Computed values

P_As substitutional defect at the interface between TiN(001) and In₀.₅Ga₀.₅As(001), at a coverage of 1.44 × 10¹⁴ atoms cm⁻²
functional: DFT-r2SCAN
remark: the Fermi level reaches a band edge; an idealized interface; this method failed its lab check on Si and Ge
shift of the electron barrier (doped less clean): 0.01 eV

interfacial antimony impurity on silicon lattice sites, Er₃Si₅(0001) on Si(111), at a coverage of 0.65 × 10¹⁴ atoms cm⁻²
functional: DFT-r2SCAN
remark: the Fermi level reaches a band edge; an idealized interface; this method failed its lab check
shift of the electron barrier (doped less clean): -0.04 eV